DFT results

According to r²SCAN, orthorhombic Cl1 O3 Sr1 V1 (#62) has a C44 of 26.1 GPa, a C55 of 25.3 GPa and a C66 of 13.1 GPa.

At the r²SCAN level, monoclinic B1 Ca2 P2 Ru2 (#12) shows a C44 of 48.3 GPa, a C55 of 42.7 GPa, a C66 of 34.9 GPa, a C15 of 4.1 GPa, a C25 of 17.2 GPa and a C35 of -18.3 GPa.

At the r²SCAN level, tetragonal Ga1 Pd3 Pt12 (#123) shows a C11 of 301 GPa, a C12 of 220 GPa, a C13 of 218 GPa, a C33 of 311 GPa, a C44 of 75.4 GPa and a C66 of 83.5 GPa.

According to r2SCAN+rVV10, C9H16O4 (P-1) has a C11 of 21.6 GPa, a C12 of 11.4 GPa, a C13 of 15.6 GPa, a C22 of 18.0 GPa, a C23 of 12.7 GPa and a C33 of 29.4 GPa.

According to r²SCAN, monoclinic lithium azide (#12) has a C46 of -3.4 GPa.

According to r2SCAN+U, Fe4Ti2O9 (P-1) has a C24 of -2.7 GPa, a C25 of 0.4 GPa, a C26 of 10.9 GPa, a C34 of -23.9 GPa, a C35 of 2.9 GPa and a C36 of -3.7 GPa.

At the r2SCAN+U level, monoclinic Ca1 Fe1 O6 Si2 (#15) shows a C46 of -7.2 GPa.

According to r²SCAN, LiWSbO6 (Pbcn) has a C11 of 155 GPa, a C12 of 46.4 GPa, a C13 of 55.3 GPa, a C22 of 138 GPa, a C23 of 57.2 GPa and a C33 of 246 GPa.

According to r2SCAN+rVV10, monoclinic Mn1 S4 Ti1 (#10) has a C46 of -0.8 GPa.

At the r²SCAN level, hexagonal Cr6 P4 Zr1 (#187) shows a C11 of 256 GPa, a C12 of 40.3 GPa, a C13 of 83.1 GPa, a C33 of 259 GPa and a C44 of 122 GPa.

According to r²SCAN, monoclinic Al11 Ca1 Nb1 (#12) has a C11 of 166 GPa, a C12 of 44.1 GPa, a C13 of 45.8 GPa, a C22 of 163 GPa, a C23 of 61.3 GPa and a C33 of 149 GPa.

According to r²SCAN, Fe7Al3 (C2/m) has a C46 of 17.2 GPa.